compound & symmetry & system & method & remark & result \\
\hline
LaAgAl4Ge2 & R-3m & neutral Ge vacancy, 32-atom cell & HSE06 & - & density of states within about 0.4 eV of the Fermi energy 0.226 states/eV per atom \\
CsVO$_2$(SeO$_3$) & P2$_1$ & - & r2SCAN & signs depend on the cell's orientation & linear EO (Pockels) coefficient r$_{22}$ 5.11 pm/V; linear EO (Pockels) coefficient r$_{43}$ 3.32 pm/V; linear EO (Pockels) coefficient r$_{12}$ 2.85 pm/V; linear EO (Pockels) coefficient r$_{32}$ 2.56 pm/V; linear EO (Pockels) coefficient r$_{61}$ 2.22 pm/V; linear EO (Pockels) coefficient r$_{41}$ -2.01 pm/V \\